Simulation summary

| compound | space group | theory | result |
|---|---|---|---|
| corundum-type V2O3 | R-3c, no. 167 | SCAN | unit cell volume (hexagonal axes) 300.0 Å³; number of atoms in the cell 30 |
| Ba2Mg3F10 | C2/m, no. 12 | r2SCAN | cell volume V 791.4 Å³; number of formula units Z 4; volume per atom 13.19 Å³ |
| NaAg2PS4 | I-42m | r2SCAN | unit-cell volume 359.0 Å³; number of formula units Z 2; volume per atom 22.44 Å³ |
| stannite-type Cu2ZnSnS4 | - | r2SCAN | cell volume (16 atoms) 317.0 Å³ |
| Ge3Si | P3m1, no. 156 | LDA | volume of the conventional unit cell (4 atoms) 84.66 Å³ |
| Zn7S3SeTe3 | R3m, no. 160 | SevenNet-0 (machine-learned potential) | volume of the unit cell (hexagonal axes, 42 atoms) 847.4 Å³ |
| RbKPdTeO5 | P21/m, no. 11 | r2SCAN | unit-cell volume (Z = 2) 270.7 Å³ |
| MgYAu2Ga2 | P-3m1 | vdW-DF3-opt2 | unit-cell volume (Z = 1) 114.6 Å³ |